DFT results

r²SCAN + SOC run on orthorhombic SrLaAuTe₂Se (space group Cmcm), p-type conduction (remark: The undoped crystal's own electrons and holes change the coefficient by 10 μV/K or more up to 10¹⁸ per cm³ at 900 K, and the second set's often at heavier doping and lower temperature too. Those values hang on the gap, and on giving electrons and holes the same relaxation time. r2SCAN usually makes a gap too narrow) finished: Seebeck coefficient α for a doping density of 1e+18/cm³ at 600 K = 560 μV/K, Seebeck coefficient α for a doping density of 1e+19/cm³ at 600 K = 366 μV/K, Seebeck coefficient α for a doping density of 1e+20/cm³ at 600 K = 192 μV/K, Seebeck coefficient α for a doping density of 1e+21/cm³ at 600 K = 71 μV/K
r2SCAN run on tetragonal CaPdPtGa₂ (space group P4/nmm) finished: bulk modulus = 100 GPa
HSE06 run on TlTeF5 (space group Pnma) finished: theoretical lowest direct bandgap = 6.13 eV, theoretical fundamental gap including spin–orbit effects = 5.64 eV, theoretical min. direct gap (incl. SOC) = 5.99 eV
HSE06 run on rhombohedral InGaAl₂N₄ (space group R3̄m) finished: theoretical Eg^dir = 3.816 eV